triclinic C4H12F4O2S2Sn2 [P-1, triclinic]
functional: SevenNet-0+D3(BJ) (machine-learned potential)
unit cell volume: 315.7 Å³
number of formula units Z: 1
volume per atom: 12.14 Å³

Ni2SnRuO6 [R3]
functional: r²SCAN+U+rVV10
unit cell volume (hexagonal axes): 319.2 Å³
number of atoms in the cell: 30

RhFe [I41/amd]
functional: PBEsol
unit cell volume (8 atoms): 100.6 Å³
volume per atom: 12.58 Å³

trigonal Zr2HfSn2Se10 [P3m1, trigonal]
functional: r²SCAN+rVV10
unit cell volume: 388.7 Å³
number of atoms in the cell: 15

triclinic MnZnF4 [P-1, triclinic]
functional: PET-OMat-S (machine-learned potential)
remark: not the ground state
unit cell volume (Z = 4): 306.4 Å³

L21 Fe2CrAl
functional: r2SCAN
unit cell volume (16 atoms): 192.8 Å³
volume per atom: 12.05 Å³

hexagonal Si2GeSn [P-6m2, hexagonal]
functional: r2SCAN
unit cell volume: 193.1 Å³
number of atoms in the cell: 8
volume per atom: 24.13 Å³

rhombohedral Nb6InGa [R-3, rhombohedral]
functional: r2SCAN
unit cell volume (hexagonal axes): 430.8 Å³
number of atoms in the cell: 24
volume per atom: 17.95 Å³

SbTeI [C2/m]
functional: r²SCANh
unit cell volume: 451.9 Å³
number of atoms in the cell: 12
volume per atom: 37.66 Å³

trigonal NiSiN2 [P3m1, trigonal]
functional: PBEsol
unit cell volume: 38.91 Å³
number of formula units Z: 1
volume per atom: 9.728 Å³

tetragonal MgCuTeF [P4/nmm, tetragonal]
functional: HISS+SOC
unit cell volume: 134.2 Å³
number of atoms in the cell: 8
volume per atom: 16.78 Å³

SbAs4P3 [R3m]
functional: PBEsol
unit cell volume (hexagonal axes, 24 atoms): 496.8 Å³

CdHgS2 [P-4m2]
functional: AM05
unit cell volume: 102.3 Å³
number of atoms in the cell: 4

orthorhombic Li2MgI4 [Cmmm, orthorhombic]
functional: r2SCAN
unit cell volume (Z = 2): 434.6 Å³

orthorhombic KYCdSe3 [Cmcm, orthorhombic]
functional: r²SCAN+rVV10
unit cell volume: 677.0 Å³
number of formula units Z: 4

triclinic Ti3GeAs4O2 [P1, triclinic]
functional: MACE-MPA-0 (machine-learned potential)
remark: doubtful
unit cell volume (Z = 1): 222.4 Å³

trigonal GaBNP [P3m1, trigonal]
functional: PET-OMat-S (machine-learned potential)
unit cell volume (Z = 1): 48.19 Å³

monoclinic TaNb2C3 [P2/m, monoclinic]
functional: r2SCAN
unit cell volume (Z = 2): 134.5 Å³
volume per atom: 11.20 Å³

orthorhombic Y6Rh2Al5SnGe4 [Amm2, orthorhombic]
functional: r²SCAN+D3(BJ)
unit cell volume: 708.6 Å³
number of atoms in the cell: 36

K3Gd3O5NH [C2/m]
functional: r2SCAN
unit cell volume: 2463 Å³
number of atoms in the cell: 156

TlBO3 [R-3c]
functional: r²SCAN+rVV10
unit cell volume (hexagonal axes, 30 atoms): 342.3 Å³

YPd3Be [Pm-3m]
functional: r2SCAN
unit cell volume (5 atoms): 81.45 Å³

CoNbO4 [C2/m]
functional: PBEsol
unit cell volume: 279.0 Å³
number of atoms in the cell: 24

Sn3C2Ge [P3m1]
functional: PBE
unit cell volume: 122.6 Å³
number of formula units Z: 1
volume per atom: 20.43 Å³